1. TiP2O7 [Pa-3], (210) face, on: cation: r2SCAN+U energy of adsorption of H2O at a metal or metalloid ion site -3.80 eV, energy of adsorption of NH3 at a metal or metalloid ion site -3.01 eV, E_ads(H2O) − E_ads(NH3) on a metal or metalloid ion -0.79 eV